First-principles data

r2SCAN+rVV10 run on SrAlAs (Pnma) finished: EFG tensor eigenvalue Vzz for Sr = 3.17 ×10²¹ V/m², asymmetry parameter η of the Sr EFG tensor = 0.21, Sr NQCC (absolute value) = 23.4 MHz, maximum strontium nuclear quadrupole resonance (NQR) frequency = 3.89 MHz, EFG tensor eigenvalue Vzz for Al = 2.64 ×10²¹ V/m², asymmetry parameter η of the Al EFG tensor = 0.47